DFT results

Compound; Symmetry; Functional; Volume [Å³ per atom]
MgHfRuCu; F-43m; BEEF-vdW; 16.3